When the N_O-Al_Sn complex in rutile SnO2 (space group P4_2/mnm) is calculated with HSE06, the metastable trap level Et − Ev (2+/+) is 1.76 eV and the metastable trap depth Ec − Et (2+/+) is 1.08 eV.

When Au8In (space group I4/mmm) (-0.75% uniaxial strain along [110]) is calculated with r2SCAN, the mean transverse strain ε_trans is 0.369 %.

We ran r2SCAN on La2Zn2Al (space group C2/m) and found that its aluminum 3p occupation number per atom is 2.6 and its occupied Al 3p band center relative to the Fermi level is -1.90 eV.

When K2TlZn2F7 (space group I4/mmm) is calculated with r2SCAN, the energy above the convex hull is 22 meV/atom, the cohesive energy of the solid is 3.73 eV per atom, the ρ is 5.11 g/cc and the DFT+SOC formation energy is -2.639 eV per atom.